First-principles data

formula & symmetry & functional & weighted electron mobility, the mobility times the density-of-states mass to the power 3/2 [cm²/(V s)] & weighted hole mobility, the mobility times the density-of-states mass to the power 3/2 [cm²/(V s)] & hole mobility in the basal plane, where the crystal is tetragonal, trigonal or hexagonal [cm²/(V s)] & electron mobility along c, where the crystal is tetragonal, trigonal or hexagonal [cm²/(V s)] & ambipolar mobility [cm²/(V s)] \\
\hline
β-AgI & P63mc & PBEsol, with HSE06's band energies & 21 & 28 & 41 & 230 & 63 \\